Calculated properties

1. As6BGaIn4 in Cm: PET-OMat-S+D3(BJ) (machine-learned potential) cell volume 594.0 Å³, number of formula units Z 2, volume per atom 24.75 Å³
2. Sr2Fe2O5 in Pbcm: r2SCAN+U volume of the unit cell (72 atoms) 979.2 Å³
3. InLa2MgN in P4/mmm: DFT (PBEsol) unit-cell volume (Z = 1) 116.0 Å³
4. trigonal Se in P3221: rev-vdW-DF2 conventional cell volume (3 atoms) 77.59 Å³
5. CoNi2Al3 in C2/m: DFT (PBE) cell volume 144.3 Å³, number of atoms in the cell 12, volume per atom 12.02 Å³
6. Al7Sr2Zn in P-4m2: mBEEF unit cell volume 219.2 Å³, number of formula units Z 1
7. AgB2O6P in C2/c: r2SCAN+rVV10 conventional cell volume 444.8 Å³, number of formula units Z 4, volume per atom 11.12 Å³
8. Co4Hf3Sn in P4/mmm: r2SCAN meta-GGA volume of the conventional unit cell 124.7 Å³, number of atoms in the cell 8
9. InPt2Zn in Pmm2: HISS volume of the conventional unit cell 63.66 Å³, number of formula units Z 1
10. Ag2BaS4Sn in I222: r2SCAN meta-GGA volume of the conventional unit cell 406.7 Å³, number of formula units Z 2
11. As2CaNiTi in I-4m2: r2SCAN-L volume of the unit cell (10 atoms) 190.7 Å³
12. L12 Ni3Fe in Pm-3m: EAM (force field) unit-cell volume (4 atoms) 41.47 Å³
13. fcc Ne in Fm-3m: rev-vdW-DF2 unit cell volume (4 atoms) 89.28 Å³
14. HfMoSn in I4mm: DFT-LDA conventional cell volume 110.5 Å³, number of atoms in the cell 6, volume per atom 18.42 Å³
15. Al4InLa2Zn3 in Amm2: MACE-MPA-0 (machine-learned potential) volume of the unit cell (Z = 2) 423.9 Å³, volume per atom 21.19 Å³
16. TiPd6Bi in P4/mmm: r2SCAN meta-GGA unit cell volume 128.6 Å³, number of atoms in the cell 8
17. AlAuHf in P6_3/mmc: r2SCAN+rVV10 volume of the unit cell (Z = 2) 106.4 Å³
18. C2TaZr in P-3m1: r2SCAN+rVV10 unit cell volume (Z = 3) 143.9 Å³
19. CO2Ti6 in Pnnm: DFT (PBEsol) volume of the unit cell (18 atoms) 218.2 Å³
20. AlLu2O7Ta in Cmcm: r2SCAN meta-GGA cell volume 535.2 Å³, number of formula units Z 4
21. Al3As8Ga3In2 in P3m1: DFT (PBEsol) cell volume V (16 atoms) 385.7 Å³
22. PbZr in Cmcm: HSE06 hybrid DFT unit-cell volume 195.8 Å³, number of formula units Z 4
23. Sr2FeO4 in I4/mmm: r2SCAN meta-GGA cell volume V 182.6 Å³, number of atoms in the cell 14
24. Si2V2W in P4/mbm: PET-OMAD-S (machine-learned potential) cell volume (Z = 2) 131.9 Å³
25. Ag2GaTi3 in P4/mmm: HSE06 hybrid DFT cell volume V 98.70 Å³, number of atoms in the cell 6, volume per atom 16.45 Å³
26. Al3As2BP2 in Pmm2: DFT (PBE) unit-cell volume 157.4 Å³, number of atoms in the cell 8
27. dolomite-type B2MgO6Sn: r2SCAN meta-GGA volume of the conventional unit cell (hexagonal axes, Z = 3) 287.6 Å³
28. N3Ti2Zr in I4/mmm: DFT (PBE) conventional cell volume (Z = 2) 127.1 Å³
29. Rh4CuAl3 in I4/mmm: r2SCAN meta-GGA cell volume V (16 atoms) 208.8 Å³
30. PbHfBr6 in P-31c: r2SCAN+rVV10 cell volume V 517.9 Å³, number of formula units Z 2
31. Ti4InSnC2 in P-6m2: DFT (PBEsol) unit cell volume 116.8 Å³, number of atoms in the cell 8
32. MgP4Pd5 in P2_1/c: r2SCAN+rVV10 cell volume V (Z = 8) 1257 Å³